Within r²SCAN+rVV10, Nb5Se8 in C2/m is found to have a unit cell volume (Z = 2) of 540.5 Å³.

Within Hartree-Fock, chalcopyrite AuInTe2 is found to have a unit cell volume of 583.3 Å³ and a number of formula units Z of 4.

Within SevenNet-0 (machine-learned potential), TaPt2 in Pnma is found to have a unit cell volume (Z = 4) of 195.2 Å³ and a volume per atom of 16.27 Å³.

Within DFT-r2SCAN, ordered Hf0.5Zr0.5Mo in Fm-3m is found to have a unit cell volume (16 atoms) of 293.1 Å³.

Within vdW-DF-cx, SrCaSi in Pnma is found to have a unit cell volume of 352.2 Å³ and a number of formula units Z of 4.

brannerite-type CdV2O6 in C2/m was studied in DFT-r2SCAN, where its unit cell volume equals 214.6 Å³ and its number of atoms in the cell equals 18.

Within r²SCAN+D3(BJ), ordered IrIn0.2Ga0.8 in P4/mmm is found to have a unit cell volume of 142.6 Å³ and a number of atoms in the cell of 10.

2H-gallium monosulfide was studied in vdW-DF3-opt2, where its unit cell volume (8 atoms) equals 174.1 Å³ and its volume per atom equals 21.76 Å³.

β-calcium chromite was studied in DFT-r2SCAN, where its unit cell volume (Z = 4) equals 285.6 Å³ and its volume per atom equals 10.20 Å³.

PtPdCo3 in Imm2 was studied in EAM (force field), where its unit cell volume (10 atoms) equals 126.5 Å³.

CeIr4Be4 in P42/nmc was studied in DFT-r2SCAN, where its unit cell volume equals 237.8 Å³, its number of formula units Z equals 2 and its volume per atom equals 13.21 Å³.

ZrTeHCl in R3m was studied in rVV10, where its unit cell volume (hexagonal axes) equals 244.8 Å³, its number of atoms in the cell equals 12 and its volume per atom equals 20.40 Å³.

PtGaGe in F-43m was studied in rSCAN, where its unit cell volume equals 212.1 Å³ and its number of atoms in the cell equals 12.

Within DFT-PBEsol, Ca2Cr3O8 in C2/m is found to have a unit cell volume of 298.2 Å³ and a number of atoms in the cell of 26.

Within DFT-PBE, ZrH3 in Pm-3n is found to have a unit cell volume of 57.36 Å³, a number of formula units Z of 2 and a volume per atom of 7.170 Å³.

Within DFT-HSE06, TiTaMg2 in P4/mmm (remark: doubtful) is found to have a unit cell volume of 76.80 Å³, a number of atoms in the cell of 4 and a volume per atom of 19.20 Å³.

Within DFT-HSE06, palmierite-type Ba3Nb2O8 is found to have a unit cell volume (hexagonal axes) of 682.5 Å³ and a number of formula units Z of 3.

Pb2NbSnO6 in P4/mmm was studied in SevenNet-l3i5 (machine-learned potential), where its unit cell volume equals 140.3 Å³, its number of formula units Z equals 1 and its volume per atom equals 14.03 Å³.

Within DFT-PBE, SrP2 in I4/mmm is found to have a unit cell volume of 152.6 Å³ and a number of atoms in the cell of 6.

Within DFT-r2SCAN, Sr2GaTaO6 in R-3 is found to have a unit cell volume (hexagonal axes) of 367.8 Å³, a number of atoms in the cell of 30 and a volume per atom of 12.26 Å³.

Within DFT-HSE06, LiInSeS in Pmm2 is found to have a unit cell volume (4 atoms) of 97.40 Å³.

Within DFT-PBE, cuprite dicopper oxide is found to have a unit cell volume of 79.44 Å³ and a number of atoms in the cell of 6.

Within DFT-r2SCAN, TiTa2NiAl8 in Pmm2 is found to have a unit cell volume (12 atoms) of 181.9 Å³.

Within PET-OMAD-S (machine-learned potential), CsCl-type YAg is found to have a unit cell volume of 45.92 Å³ and a number of formula units Z of 1.